Al–Hf–O glass (21 at.% Al, 15.8 at.% Hf and 63.2 at.% O)
functional: r2SCAN+rVV10
remark: a learned potential made the glass
mass density: 6.437 g/cm3
Young's modulus (Y): 155.419 GPa
mean cation coordination number: 5.464
avg. bond length: 1.966 Å
formation energy E_f: -3.453 eV atom⁻¹

triclinic Nb₂K₄Si₈O₂₃ (P1̄, #2)
functional: r²SCAN
electronic dielectric constant: 2.63
ionic dielectric constant: 5.55
real part of the refractive index: 1.62
linear birefringence: 0.029
normal-incidence reflectance below the band gap: 0.056
electronic polarizability: 45.1 Å³ per formula unit